DFT results

r2SCAN predicts that tetragonal PbTiO3 (space group P4mm) has a volume of the conventional unit cell (Z = 1) of 66.22 Å³ and a volume per atom of 13.24 Å³.
PBEsol gives ordered Zr0.5Ti0.5O2 (space group I-4m2) a volume of the unit cell (12 atoms) of 153.0 Å³.
SevenNet-0+D3(BJ) (machine-learned potential) gives GaNbO4 (gallium niobate) (space group C2/m) a unit cell volume of 307.5 Å³ and a number of formula units Z of 4.
PBEsol gives Ti2TaAlIr4Ru8 (space group Fmm2) a cell volume (64 atoms) of 895.3 Å³.
HSE06 predicts that SrMg2Te3 (space group P-3m1) has a unit cell volume (Z = 1) of 177.3 Å³.
PBEsol predicts that Y3Ta2N5O2 (space group I4/mmm) has a conventional cell volume of 315.0 Å³ and a number of atoms in the cell of 24.
LDA gives Zn2Cd3S2Te3 (space group Imm2) a unit cell volume of 535.3 Å³ and a number of atoms in the cell of 20.
PET-MAD-S 1.6+D3(BJ) (machine-learned potential) gives Cd2HgZnSe4 (space group P3m1) a cell volume V (8 atoms) of 216.0 Å³.
r2SCAN gives ordered Ga0.5Al1.5O3 (space group R-3) a unit cell volume (hexagonal axes, 60 atoms) of 526.8 Å³.
SevenNet-l3i5 (machine-learned potential) predicts that Ba4HgPb2 (space group R-3m) has a volume of the unit cell (hexagonal axes) of 936.1 Å³, a number of formula units Z of 3 and a volume per atom of 44.57 Å³.
PBEsol gives B1 aluminum arsenide a conventional cell volume (8 atoms) of 144.9 Å³ and a volume per atom of 18.11 Å³.
HSE06 gives SrCrF6 (space group P312) a unit-cell volume (8 atoms) of 126.4 Å³ and a volume per atom of 15.81 Å³.
r2SCAN predicts that LaTiN2 (space group R-3m) has a conventional cell volume (hexagonal axes, Z = 3) of 155.6 Å³.
r2SCAN+U predicts that K2FeO4 (space group Pnma) has a cell volume V (Z = 4) of 454.4 Å³ and a volume per atom of 16.23 Å³.
PBEsol predicts that half-Heusler YbNiSb has a cell volume V of 245.5 Å³ and a number of atoms in the cell of 12.
PBEsol predicts that MgSiO3 (magnesium metasilicate) (space group Cm) has a conventional cell volume of 198.1 Å³, a number of formula units Z of 4 and a volume per atom of 9.905 Å³.
r2SCAN predicts that La2CSe (space group R-3m) has a unit-cell volume (hexagonal axes, Z = 3) of 298.7 Å³ and a volume per atom of 24.89 Å³.
r2SCAN predicts that AuUO4 (space group P21/c) has a cell volume V (Z = 2) of 173.0 Å³.
r2SCAN predicts that wurtsalt ZnZrN2 has a volume of the conventional unit cell of 49.12 Å³ and a number of atoms in the cell of 4.
TM gives NbGeAs (space group I4mm) a cell volume V (Z = 2) of 96.05 Å³.
PBEsol gives La2Rh3Zn (space group R-3m) a cell volume (hexagonal axes) of 329.2 Å³, a number of formula units Z of 3 and a volume per atom of 18.29 Å³.
PBEsol predicts that KSr2AsO (space group P4/mmm) has a unit cell volume of 122.1 Å³ and a number of formula units Z of 1.
PBE gives Pb2SSe (space group R-3m) a volume of the conventional unit cell (hexagonal axes) of 341.1 Å³ and a number of formula units Z of 3.
BEEF-vdW gives Sr2Ca2Zn2Bi3As (space group Cm) a unit cell volume of 622.2 Å³ and a number of formula units Z of 2.